DFT results

| compound | space group | functional | result |
|---|---|---|---|
| ScSbS3 | P21/m | r2SCAN+rVV10 | valence band DOS mass 0.73 mₑ; N$_{v}$ at 300 K 1.6e+19 per cm³; valence-band separation E$_{v1}$ − E$_{v2}$ 0.75 eV |
| AgNb$_{2}$F$_{12}$ | P$\bar{1}$ | r2SCAN+rVV10 | valence band DOS mass 15 mₑ; N$_{v}$ at 300 K 1.4e+21 per cm³; VB1–VB2 splitting in the spin channel of the VBM 0.84 eV; E$_{VBM}$ − E$_{VBM}$(opposite spin) 0.13 eV |
| NH4CoPO4·H2O | Pnma | r2SCAN+U+rVV10 | valence band DOS mass 4.9 mₑ; N$_{v}$ at 300 K 2.7e+20 per cm³; VB1–VB2 splitting in the spin channel of the VBM 0.00 eV |
| LuSe2Br2 | P-1 | r2SCAN+rVV10 | valence band DOS mass 7.0 mₑ; N$_{v}$ at 300 K 4.7e+20 per cm³; valence-band separation E$_{v1}$ − E$_{v2}$ 0.41 eV |